When SiO2–GeO2 glass (95 mol% SiO2, 5 mol% GeO2) is calculated with r2SCAN+rVV10 (remark: a learned potential made the glass; the cells have voids), the average Ge Born effective charge Z* is 3.10 e, the average O Born effective charge Z* is -1.59 e and the average Si Born effective charge Z* is 3.19 e.
We ran r²SCAN on rhombohedral Na4Pu3RhS8 (space group R-3m) and found that its energy above the convex hull is 72 meV/atom, its cohesive energy is 4.31 eV per atom, its D_calc is 5.55 g/cc and its spin-orbit-corrected formation energy per atom is -1.607 eV per atom.
We ran r2SCAN+rVV10 on rhombohedral CeK4La3Te8 (space group R-3m) and found that its me* (∥ ab) is 11 mₑ.
When monoclinic MnS4Ta (space group P2/m) is calculated with r2SCAN+rVV10, the μ_Mn is 3.53 μ_B and the μ_Ta is 0.16 μ_B.
We ran r²SCAN on a neutral missing silicon atom in trigonal Ir3Si2 (space group P-3m1) (Si-rich growth conditions) and found that its unrelaxed formation energy E_f is 3.94 eV and its net moment change is 0.0 μ_B.
We ran r2SCAN+rVV10 on monoclinic As2F8Zn (space group C2/c) and found that its volume per atom is 14.0 Å^3/atom.
When Ba5Cr3O12F (space group P63) is calculated with HSE, the largest absolute integrated magnetization in any Cr atomic sphere is 0.77 μ_B.
When Ti5Fe4Sb4 (space group R3m) is calculated with r²SCAN, the Ti 3d electron count per atom (filled states) is 3.0, the centre of gravity of the occupied Ti 3d states with respect to the Fermi energy is -1.93 eV, the Fe 3d electron count per atom (filled states) is 7.0, the centre of gravity of the occupied Fe 3d states with respect to the Fermi energy is -1.92 eV, the Sb 5s electron count per atom (filled states) is 1.5 and the centre of gravity of the occupied Sb 5s states with respect to the Fermi energy is -10.58 eV.
When BaSrYSbO6 (space group F-43m) is calculated with r²SCAN, the Sb 5p electron count per atom (filled states) is 1.1, the Sb 5p-band center vs. VBM (occupied states) is -4.08 eV, the O 2p electron count per atom (filled states) is 5.1 and the O 2p-band center vs. VBM (occupied states) is -1.75 eV.
We ran r2SCAN+rVV10 on Si15As21Te64 glass (at.%) (remark: a learned potential made the glass) and found that its material density is 4.92 g/cc.
When a neutral missing yttrium atom (15-fold site) in hexagonal Sb3Y5 (space group P6_3/mcm) (32-atom host supercell, Sb-rich regime) is calculated with SOGGA11 (remark: doubtful: it includes the strain energy of another functional's geometry), the E_f is 0.40 eV.
We ran HSE on silicon on a lattice site complexed with boron on a lattice site in Ge and found that its pair binding energy (energy released on pairing) for Fermi energy at the valence band edge is 0.02 eV, its pair binding energy (energy released on pairing) for Fermi energy at mid-gap is 0.02 eV, its pair binding energy (energy released on pairing) for Fermi energy at the conduction band edge is 0.02 eV and its pair binding energy (energy released on pairing) for neutral defects is 0.02 eV.
We ran MACE-MPA-0 (machine-learned potential) on Yb2AgAuIn4 (space group Amm2) (+1.5% uniaxial strain along [010]) and found that its volume per atom is 24.4 Å^3/atom.
We ran r²SCAN on monoclinic CN2O3Y6 (space group C2/m) and found that its B0 is 156 GPa.
We ran r²SCAN on FeCo2 (space group I4/mmm) and found that its absorption cross section per unit volume of a small sphere in water from 400 to 700 nm is 13 μm²/μm³ and its absorption cross section per unit volume of a small sphere in water from 700 to 1350 nm is 4.8 μm²/μm³.
We ran r2SCAN+rVV10 on tetragonal Au3Ba2Bi4In (space group P-4m2) and found that its average atomic basin volume of barium from Bader analysis is 29.5 Å³, its average atomic basin volume of gold from Bader analysis is 28.9 Å³, its average atomic basin volume of indium from Bader analysis is 26.3 Å³ and its average atomic basin volume of bismuth from Bader analysis is 31.5 Å³.
When a neutral missing ruthenium atom in cubic HfRhRuSn (space group F-43m) (Ru-rich growth conditions) is calculated with r²SCAN, the unrelaxed formation energy E_f is 0.33 eV.
When the NaTaO3/La0.5Bi0.5Al0.25Sc0.75O3 heterojunction grown on SrTiO3(001) is calculated with a dielectric-dependent hybrid + spin-orbit coupling (remark: this method failed a lab check: barrier for electrons), the conduction band offset Ec(La0.5Bi0.5Al0.25Sc0.75O3) − Ec(NaTaO3) is 0.206 eV.
When ZnNi3B4O10 (space group P1) is calculated with r2SCAN+U shifted to the HSE06 gap, the direct absorption onset at α = 1 μm⁻¹ is 5.39 eV, the calculated absorption edge offset above Eg is 0.07 eV, the direct absorption onset at α = 10 μm⁻¹ is 5.86 eV, the direct contribution to the absorption coefficient at 589 nm is 0.00 per μm and the ideal solar cell efficiency for a 0.5 μm thick absorber with direct absorption only is 0.0 %.
We ran r2SCAN+U on monoclinic F7MnV (space group C2/m) and found that its volume per atom is 14.1 Å^3/atom.
When tetragonal InPdTi2 (space group P4/mmm) is calculated with GGA-PBEsol, the B0 is 138 GPa.
When tetragonal FeIr2Rh (space group I4/mmm) is calculated with r²SCAN, the magnitude of the Fe spin magnetic moment with spin-orbit coupling is 3.19 μ_B and the net μ_spin (SOC) is 3.46 μB per formula unit.
When monoclinic BiHoK2S4 (space group P2/m) is calculated with r2SCAN+rVV10, the electron effective mass along b is 0.24 mₑ, the electron effective mass along a direction 5° from [100] is 0.53 mₑ and the electron effective mass in a direction tilted 5 degrees from the perpendicular to the ab plane is 3.1 mₑ.
We ran PBEsol+DMFT on PbNiC2O6 (space group R-3m) and found that its maximum long-time d-shell magnetic moment in the paramagnetic phase is 1.860 μ_B and its largest instantaneous d-electron local moment is 1.897 μ_B.